First-principles data

| Crystal | Symmetry | Theory | Result |
|---|---|---|---|
| Ca4Mg[B4O6(OH)6](CO3)2 | C2/m | r²SCAN+rVV10 | volume of the unit cell 642.6 Å³; number of formula units Z 2 |
| BeCd2Zn2S5 | Imm2 | PBEsol | volume of the unit cell 402.2 Å³; number of atoms in the cell 20 |
| Cr1 Ga1 O3 | No. 15 | r²SCAN+U | volume of the unit cell (Z = 8) 421.6 Å³ |
| S1 Se3 Sn5 Te1 | No. 160 | r2SCAN | volume of the unit cell (hexagonal axes) 848.2 Å³; number of formula units Z 3 |
| Ga4 La2 Mn1 Ni3 | No. 115 | r2SCAN | volume of the unit cell (10 atoms) 179.9 Å³ |
| Hf2 S8 Ti1 Zr1 | No. 111 | revPBE | volume of the unit cell (12 atoms) 245.1 Å³ |
| C1 Ge4 Si4 Ta1 | No. 160 | PBEsol | volume of the unit cell (hexagonal axes) 587.9 Å³; number of atoms in the cell 30 |
| Cs3 Dy1 Er2 Te6 | No. 12 | r²SCAN+rVV10 | volume of the unit cell 918.2 Å³; number of formula units Z 2 |
| Al1 In4 P1 Sb4 | No. 160 | SOGGA | volume of the unit cell (hexagonal axes) 938.0 Å³; number of formula units Z 3; volume per atom 31.27 Å³ |
| Mn2 O7 Pb3 | No. 139 | PBE+U | volume of the unit cell 315.6 Å³; number of atoms in the cell 24 |
| Cu1 F2 K1 | No. 122 | PET-MAD-S 1.6+D3(BJ) (machine-learned potential) | volume of the unit cell 241.6 Å³; number of formula units Z 4 |
| Ac1 O4 Ta1 | No. 88 | PBE | volume of the unit cell (24 atoms) 374.2 Å³ |
| Al1 Ni2 Sb1 Zr2 | No. 122 | r2SCAN | volume of the unit cell (24 atoms) 437.0 Å³ |
| Mo1 Se2 | No. 11 | r²SCAN+D3(BJ) | volume of the unit cell (Z = 2) 127.6 Å³; volume per atom 21.27 Å³ |
| I3 La1 | No. 148 | PBE+D3(BJ) | volume of the unit cell (hexagonal axes, 24 atoms) 1107 Å³ |
| NaCdZn2F7 | Imma | r2SCAN | volume of the unit cell (44 atoms) 546.0 Å³ |
| Ge1 I2 La2 | No. 164 | r²SCAN+rVV10 | volume of the unit cell 188.3 Å³; number of atoms in the cell 5 |
| In1 S1 | No. 225 | PBE | volume of the unit cell (Z = 4) 184.4 Å³ |
| MgZnO2 | I-42d | SevenNet-0 (machine-learned potential) | volume of the unit cell (16 atoms) 197.9 Å³ |
| P1 S3 Zn1 | No. 148 | r²SCAN+D3(BJ) | volume of the unit cell (hexagonal axes) 586.9 Å³; number of atoms in the cell 30 |
| S2 Ti1 Tl2 | No. 164 | r²SCAN+rVV10 | volume of the unit cell (Z = 1) 112.4 Å³ |
| WTa3 | P4/mmm | PET-OMat-S (machine-learned potential) | volume of the unit cell (4 atoms) 70.52 Å³; volume per atom 17.63 Å³ |
| Cu1 Hf3 Si3 | No. 12 | r2SCAN | volume of the unit cell (28 atoms) 450.8 Å³ |
| Co1 Ge1 La1 N1 | No. 129 | PET-OMat-S (machine-learned potential) | volume of the unit cell 128.8 Å³; number of formula units Z 2; volume per atom 16.11 Å³ |